Within vdW-DF3-opt2, PdSe2 (space group P2_1/c) (P = 2 GPa) is found to have a calculated E_gap of 0.00 eV. Measurements on PdSe2 (Pbca) at ambient pressure find a band gap of 0.4 eV (thermal gap).
Within r²SCAN, K2Ca3Si3O10 (space group P-1) is found to have a m*_DOS (electrons) of 0.52 m_0, an effective density of states for electrons at T = 300 K of 9.4e+18 cm⁻³, an energy offset of the second conduction band from the first of 1.08 eV, a hole effective mass mp* of 5.6 m_0, a density of states effective mass of holes of 5.4 m_0 and an effective DOS Nv (T = 300 K) of 3.1e+20 cm⁻³.
Within r2SCAN+rVV10, melt-quenched amorphous (B2O3)0.6(Al2O3)0.218(BaO)0.182 (remark: a learned potential made the glass) is found to have a speed of sound (longitudinal) of 4.80 km s⁻¹ and a shear wave speed of 2.64 km s⁻¹.
BaSr2CaSe4 (space group P2/m) was studied in r2SCAN+rVV10 and r2SCAN, where its vibrational frequency with the highest IR intensity equals 133 cm-1, its integrated molar absorption coefficient of the strongest IR band equals 322 km/mol, its total IR intensity equals 1780 km/mol and its highest polar LO phonon frequency equals 219 cm-1.
Nb4P2S21 (space group C2) was studied in r2SCAN+rVV10, where its stiffness matrix element C11 equals 25.6 GPa, its stiffness matrix element C12 equals 10.5 GPa, its stiffness matrix element C13 equals 11.2 GPa, its stiffness matrix element C22 equals 23.5 GPa, its stiffness matrix element C23 equals 13.1 GPa and its stiffness matrix element C33 equals 96.7 GPa.
Within r²SCAN, GdFe6Sn6 (space group Cmcm) is found to have a magnitude of the Gd spin magnetic moment with spin-orbit coupling of 7.22 Bohr magnetons, a magnitude of the Fe spin magnetic moment with spin-orbit coupling of 2.73 Bohr magnetons and a net μ_spin (SOC) of 7.47 μB per formula unit.
Within r²SCAN, Ti3Rh (space group Pm-3n) is found to have a heat of formation of -0.44 eV atom⁻¹.
ordered K0.75Na0.25Si (space group P2_1/c) was studied in r²SCAN, where its ⟨q_Bader⟩(K) equals 0.76 e, its ⟨q_Bader⟩(Na) equals 0.80 e and its ⟨q_Bader⟩(Si) equals -0.77 e.